First-principles data

Formula	Space group	Functional	Remark	Result
AgIn$_{2}$SbTe$_{2}$	Cmc2$_{1}$, no. 36	r2SCAN shifted to the HSE06 gap + SOC	-	computed absorption edge offset above E$_{g}$ 0.06 eV; photon energy hν at the 10 per micron onset of direct absorption 1.45 eV; α$_{dir}$(589 nm) 24 per μm; theoretical maximum power conversion efficiency of a 0.5 μm thick solar cell from direct absorption 9.1 %
C$_{17}$H$_{15}$BrO$_{3}$	P-1, no. 2	r2SCAN+rVV10 shifted to the HSE06 gap	-	computed absorption edge offset above E$_{g}$ 0.02 eV; photon energy hν at the 10 per micron onset of direct absorption 2.57 eV; α$_{dir}$(589 nm) 0.00 per μm; theoretical maximum power conversion efficiency of a 0.5 μm thick solar cell from direct absorption 9.0 %
Tl$_{2}$GeBrCl$_{3}$	I4mm, no. 107	r2SCAN+rVV10 shifted to the HSE06 gap	-	computed absorption edge offset above E$_{g}$ 0.00 eV; α$_{dir}$(589 nm) 10 per μm; theoretical maximum power conversion efficiency of a 0.5 μm thick solar cell from direct absorption 23.8 %
C15H7BBr4F2N2	C2/c	r2SCAN+rVV10 shifted to the HSE06 gap	-	computed absorption edge offset above E$_{g}$ 0.00 eV; photon energy hν at the 10 per micron onset of direct absorption 2.31 eV; α$_{dir}$(589 nm) 0.00 per μm; theoretical maximum power conversion efficiency of a 0.5 μm thick solar cell from direct absorption 14.2 %
Na$_{3}$Bi$_{2}$SbS$_{6}$	C2/m, no. 12	r2SCAN shifted to the HSE06 gap + SOC	-	computed absorption edge offset above E$_{g}$ 0.44 eV; photon energy hν at the 10 per micron onset of direct absorption 2.23 eV; α$_{dir}$(589 nm) 6.6 per μm; theoretical maximum power conversion efficiency of a 0.5 μm thick solar cell from direct absorption 20.2 %
KCe$_{2}$Ag$_{3}$S$_{6}$	C2/m, no. 12	r2SCAN+rVV10 shifted to the HSE06 gap	-	computed absorption edge offset above E$_{g}$ 0.24 eV; photon energy hν at the 10 per micron onset of direct absorption 1.72 eV; α$_{dir}$(589 nm) 23 per μm; theoretical maximum power conversion efficiency of a 0.5 μm thick solar cell from direct absorption 26.0 %
LaCuSnSe$_{3}$	Cmcm, no. 63	r2SCAN+rVV10 shifted to the HSE06 gap	-	computed absorption edge offset above E$_{g}$ 0.21 eV; photon energy hν at the 10 per micron onset of direct absorption 2.53 eV; α$_{dir}$(589 nm) 2.1 per μm; theoretical maximum power conversion efficiency of a 0.5 μm thick solar cell from direct absorption 19.8 %
Sm5Nb2O12	C2/m	r2SCAN shifted to the HSE06 gap	4f levels left out	computed absorption edge offset above E$_{g}$ 0.01 eV; photon energy hν at the 10 per micron onset of direct absorption 1.81 eV; α$_{dir}$(589 nm) 0.50 per μm; theoretical maximum power conversion efficiency of a 0.5 μm thick solar cell from direct absorption 12.2 %
RbBe$_{4}$P$_{3}$	P4/mmm, no. 123	r2SCAN shifted to the HSE06 gap	-	computed absorption edge offset above E$_{g}$ 0.25 eV; photon energy hν at the 10 per micron onset of direct absorption 3.96 eV; α$_{dir}$(589 nm) 3.0 per μm; theoretical maximum power conversion efficiency of a 0.5 μm thick solar cell from direct absorption 23.0 %
CsAlGeSe3	Cmcm	r2SCAN+rVV10 shifted to the HSE06 gap	-	computed absorption edge offset above E$_{g}$ 0.19 eV; theoretical maximum power conversion efficiency of a 0.5 μm thick solar cell from direct absorption 26.8 %
C10H9Cl2N3O5	P-1	r2SCAN+rVV10 shifted to the HSE06 gap	-	computed absorption edge offset above E$_{g}$ 0.01 eV; photon energy hν at the 10 per micron onset of direct absorption 3.20 eV; α$_{dir}$(589 nm) 7.1 per μm; theoretical maximum power conversion efficiency of a 0.5 μm thick solar cell from direct absorption 15.0 %
SrMn$_{2}$Sb$_{2}$	P-3m1, no. 164	r2SCAN+rVV10 shifted to the HSE06 gap	-	computed absorption edge offset above E$_{g}$ 1.15 eV; photon energy hν at the 10 per micron onset of direct absorption 2.27 eV; α$_{dir}$(589 nm) 5.0 per μm; theoretical maximum power conversion efficiency of a 0.5 μm thick solar cell from direct absorption 7.1 %